Calculated properties

r²SCAN+U shifted to the HSE06 gap predicts that Ba2Sr6MnTi7O22 (space group Cmm2) has a theoretical offset of the absorption onset above the band gap of 1.02 eV, an energy at which direct absorption first reaches 10 per micrometre of 2.40 eV, a coefficient of direct absorption for 589 nm light of 0.72 per μm and a theoretical maximum power conversion efficiency of a 0.5 μm thick solar cell from direct absorption of 10.2 %.

r²SCAN+U shifted to the HSE06 gap predicts that Sr3Fe2CmO8 (space group Amm2) has a theoretical offset of the absorption onset above the band gap of 0.17 eV, an energy at which direct absorption first reaches 10 per micrometre of 1.26 eV and a theoretical maximum power conversion efficiency of a 0.5 μm thick solar cell from direct absorption of 26.8 %.

r²SCAN shifted to the HSE06 gap + SOC gives Hf2FePtBi2 (space group I-42d) a theoretical offset of the absorption onset above the band gap of 0.17 eV, an energy at which direct absorption first reaches 10 per micrometre of 1.74 eV, a coefficient of direct absorption for 589 nm light of 41 per μm and a theoretical maximum power conversion efficiency of a 0.5 μm thick solar cell from direct absorption of 20.6 %.

r²SCAN shifted to the HSE06 gap gives K2SrOsO6 (space group I4/m) a theoretical offset of the absorption onset above the band gap of 0.43 eV, an energy at which direct absorption first reaches 10 per micrometre of 3.08 eV, a coefficient of direct absorption for 589 nm light of 0.00 per μm and a theoretical maximum power conversion efficiency of a 0.5 μm thick solar cell from direct absorption of 8.9 %.

r²SCAN shifted to the HSE06 gap + SOC predicts that BaPb2Se3 (space group Immm) has a theoretical offset of the absorption onset above the band gap of 0.09 eV, an energy at which direct absorption first reaches 10 per micrometre of 1.76 eV, a coefficient of direct absorption for 589 nm light of 21 per μm and a theoretical maximum power conversion efficiency of a 0.5 μm thick solar cell from direct absorption of 30.4 %.

r²SCAN+U shifted to the HSE06 gap predicts that NaCeO2 (space group I4_1/amd) has a theoretical offset of the absorption onset above the band gap of 0.59 eV, an energy at which direct absorption first reaches 10 per micrometre of 6.31 eV, a coefficient of direct absorption for 589 nm light of 0.00 per μm and a theoretical maximum power conversion efficiency of a 0.5 μm thick solar cell from direct absorption of 2.3 %.

r²SCAN shifted to the HSE06 gap predicts that KCuTeS3 (space group Cmcm) has a theoretical offset of the absorption onset above the band gap of 0.33 eV, an energy at which direct absorption first reaches 10 per micrometre of 0.85 eV and a theoretical maximum power conversion efficiency of a 0.5 μm thick solar cell from direct absorption of 8.0 %.

r²SCAN+rVV10 shifted to the HSE06 gap predicts that CuN4H12I4 (space group C2/m) has a theoretical offset of the absorption onset above the band gap of 0.01 eV, an energy at which direct absorption first reaches 10 per micrometre of 2.75 eV, a coefficient of direct absorption for 589 nm light of 0.00 per μm and a theoretical maximum power conversion efficiency of a 0.5 μm thick solar cell from direct absorption of 12.9 %.

r²SCAN+rVV10 shifted to the HSE06 gap gives Sr4N2Te (space group Cmcm) a theoretical offset of the absorption onset above the band gap of 0.46 eV, an energy at which direct absorption first reaches 10 per micrometre of 1.97 eV, a coefficient of direct absorption for 589 nm light of 11 per μm and a theoretical maximum power conversion efficiency of a 0.5 μm thick solar cell from direct absorption of 20.0 %.

r²SCAN shifted to the HSE06 gap predicts that BaNdSn2S6 (space group Pmc2_1) (remark: 4f levels left out) has a theoretical offset of the absorption onset above the band gap of 0.73 eV, an energy at which direct absorption first reaches 10 per micrometre of 2.95 eV, a coefficient of direct absorption for 589 nm light of 3.2 per μm and a theoretical maximum power conversion efficiency of a 0.5 μm thick solar cell from direct absorption of 16.9 %.

r²SCAN shifted to the HSE06 gap gives ZnPdScO4 (space group C2/c) a theoretical offset of the absorption onset above the band gap of 0.54 eV, an energy at which direct absorption first reaches 10 per micrometre of 2.33 eV, a coefficient of direct absorption for 589 nm light of 0.00 per μm and a theoretical maximum power conversion efficiency of a 0.5 μm thick solar cell from direct absorption of 13.4 %.

r²SCAN shifted to the HSE06 gap gives Ce2PdS4 (space group Fdd2) a theoretical offset of the absorption onset above the band gap of 0.09 eV, an energy at which direct absorption first reaches 10 per micrometre of 0.53 eV, a coefficient of direct absorption for 589 nm light of 35 per μm and a theoretical maximum power conversion efficiency of a 0.5 μm thick solar cell from direct absorption of 5.6 %.